DFT results

monoclinic ordered CsCuTe₀.₇₅Se₀.₂₅ [#8], -1.5% uniaxial strain along [100] | GW (G0W0@PBEsol) | theoretical min. direct gap 2.465 eV
YScAl [I4mm] | r2SCAN | formation enthalpy -0.3 eV atom⁻¹
CsCl-type LiAg [Pm-3m] | r2SCAN | maximum phonon frequency 374 cm^-1 | average phonon frequency 200 cm^-1 | θ_D (from mean phonon frequency) 383 K | largest phonon band gap 187 cm^-1 | ZPVE 37.1 meV/atom | specific heat at constant volume at 298 K 0.391 kJ/(kg K)
monoclinic C₄H₆N₆O [#9] | r²SCAN+rVV10 shifted to the HSE06 gap | long-wavelength index of refraction 1.72 | ion-clamped dielectric constant 2.94 | optical constant n at 589 nm 1.74 | optical birefringence (λ → ∞) 0.207 | birefringence Δn at 589 nm 0.222 | ν_d 35
cubic BiY₃LaTe₃ [#221] | r2SCAN | elastic shear modulus 30 GPa | elastic modulus (E) 76 GPa
monoclinic CrCaF₅ [#14] | r²SCAN+U | conduction-band effective mass along c 0.68 m0 | electron mass parallel to the b-axis 36 m0
hexagonal Sc₂C (discandium carbide) [#194] | r2SCAN | absorptive part of the interband relative permittivity at 3 eV 9.0 | absorptive part of the interband relative permittivity at 5 eV 7.6
LiNbO3-type MgTiO3 [R3c], interstitial Mg, in the growth that favours it most | r²SCAN with HSE06 band edges (remark: further charges may be stable) | formation energy ΔE_f with the Fermi level at the center of the bandgap -0.70 eV
tetragonal Pd₂Ge [#139] | r2SCAN | average QTAIM atomic volume of Pd 18.0 Å^3 | average QTAIM atomic volume of Ge 13.4 Å^3
triclinic Au₂AgF₈ [#2] | r²SCAN+rVV10 | hull distance 15 meV/atom | cohesion energy 2.86 eV atom⁻¹ | D_calc 6.92 g/cc | ΔH_f (incl. SOC) -1.260 eV atom⁻¹
tetragonal Ga₃Cu₄Y₂Ge [#115] | r2SCAN | absorptive part of the interband relative permittivity at 3 eV 10 | absorptive part of the interband relative permittivity at 5 eV 8.7
hexagonal Al₂Ag₃Ca [#191] | r2SCAN | absorptive part of the interband relative permittivity at 3 eV 7.3 | absorptive part of the interband relative permittivity at 5 eV 5.5